Calculated properties

We ran r2SCAN on MgPdI6 (P312) and found that its Vzz(I) is 75.25 10²¹ V/m², its EFG asymmetry parameter η at I is 0.42 and its ¹²⁷I quadrupolar coupling constant CQ is 1251.8 MHz.